Computed values

* BaMgSiS4 (space group Ama2): r²SCAN bulk modulus 36 GPa
* rutile IrO2: r²SCAN bulk modulus 299 GPa
* CoGe (space group #194): r²SCAN bulk modulus 172 GPa
* Pt9Pd2Cr (space group #123): r²SCAN bulk modulus 245 GPa
* Cd2SnSiAs4 (space group Ama2): PET-OMAD-S (machine-learned potential) bulk modulus 57 GPa
* GaPr4La (space group #123): r²SCAN bulk modulus 35 GPa
* NbTiInO6 (space group #163): r²SCAN bulk modulus 183 GPa
* Ag8Zn4Bi (space group I4/mmm): r²SCAN bulk modulus 95 GPa